At the r2SCAN meta-GGA level, ZrTi2Co2 [Cmc21] shows a colour CIELAB (L*) of 78, a colour CIELAB (a*) of 0.00, a colour CIELAB (b*) of -1 and a colour CIELAB (C*) of 1. At the r2SCAN+rVV10 level, Cu2CdGeTe2Se2 [Fmm2] shows a colour CIELAB (L*) of 60, a colour CIELAB (a*) of -1, a colour CIELAB (b*) of -6 and a colour CIELAB (C*) of 6. According to r2SCAN meta-GGA, Sc4CPS2 [P2/m] has a colour CIELAB (L*) of 67, a colour CIELAB (a*) of -2, a colour CIELAB (b*) of 0.00 and a colour CIELAB (C*) of 2. According to r2SCAN meta-GGA, HfRuSb [F-43m] has a colour CIELAB (L*) of 61, a colour CIELAB (a*) of 13, a colour CIELAB (b*) of -22 and a colour CIELAB (C*) of 26. At the r2SCAN meta-GGA level, Ca3Mg3Zn8 [Immm] shows a colour CIELAB (L*) of 88, a colour CIELAB (a*) of 2, a colour CIELAB (b*) of 5 and a colour CIELAB (C*) of 5. According to r2SCAN meta-GGA, Pd8PTe2 [C2/m] has a colour CIELAB (L*) of 74, a colour CIELAB (a*) of 2, a colour CIELAB (b*) of 3 and a colour CIELAB (C*) of 4. At the r2SCAN meta-GGA level, ScMn3Ge2 [P63/mmc] shows a colour CIELAB (L*) of 74, a colour CIELAB (a*) of -1, a colour CIELAB (b*) of 5 and a colour CIELAB (C*) of 5. At the r2SCAN meta-GGA level, Ti2Nb6Ru [C2/m] shows a colour CIELAB (L*) of 83, a colour CIELAB (a*) of -1, a colour CIELAB (b*) of 4 and a colour CIELAB (C*) of 4.